DFT results

Calculations on alpha-quartz SiO2 (P3221) with Vashishta (force field) yield a cell volume V (Z = 3) of 113.1 Å³.